Computed values

Be2Al2Si2P5N (P1, #1) by DFT-r2SCAN => frequency of the lowest Γ-point optical mode (negative values denote imaginary frequencies) 131.4 cm⁻¹, one-third of the trace of the high-frequency dielectric tensor 8.544, zero-frequency electronic refractive index (directional average) 2.923
NiAu2F8 (C2/m) by rVV10 => frequency of the lowest Γ-point optical mode (negative values denote imaginary frequencies) 13.14 cm⁻¹
BaCu2SiSe2Te2 (C2) by DFT-HSE06 => frequency of the lowest Γ-point optical mode (negative values denote imaginary frequencies) 38.21 cm⁻¹
AgCuAl2Se4 (I-42m) by vdW-DF-cx => frequency of the lowest Γ-point optical mode (negative values denote imaginary frequencies) 37.05 cm⁻¹
Th3P4-type hafnium(IV) nitride, under uniaxial strain of +3% in the [110] direction, other dimensions fixed by DFT-PBEsol => frequency of the lowest Γ-point optical mode (negative values denote imaginary frequencies) 87.65 cm⁻¹
CaFe2O4-type strontium indate by DFT-PBEsol => frequency of the lowest Γ-point optical mode (negative values denote imaginary frequencies) 68.93 cm⁻¹, one-third of the trace of the high-frequency dielectric tensor 4.681, zero-frequency electronic refractive index (directional average) 2.163
L12-ordered Pt3Ni by DFT-PBEsol => frequency of the lowest Γ-point optical mode (negative values denote imaginary frequencies) 123.6 cm⁻¹
actinium indium fluoride AcInF6 (R-3m, #166), external pressure of 8 GPa by DFT-r2SCAN => frequency of the lowest Γ-point optical mode (negative values denote imaginary frequencies) -130.8 cm⁻¹, one-third of the trace of the high-frequency dielectric tensor 2.575, zero-frequency electronic refractive index (directional average) 1.605, birefringence Δn (ne − no) 0.032
intermetallic SrMgAg5 (I-4m2, #119), +1.5% strain applied along the [001] axis by PET-OMAD-S (machine-learned potential) => frequency of the lowest Γ-point optical mode (negative values denote imaginary frequencies) 63.88 cm⁻¹
intermetallic LaAg2Al2 (I4/mmm, #139), +2% strain applied along the [110] axis by DFT-PBEsol => frequency of the lowest Γ-point optical mode (negative values denote imaginary frequencies) 48.80 cm⁻¹
BaBi2O4 (C2/m), at 4.5 GPa by HSE06+D3(BJ) => frequency of the lowest Γ-point optical mode (negative values denote imaginary frequencies) 44.74 cm⁻¹
CuInSSe (I212121, #24), -2.25% strain applied along the [001] axis by CHGNet 0.3.0 (machine-learned potential) => frequency of the lowest Γ-point optical mode (negative values denote imaginary frequencies) 45.08 cm⁻¹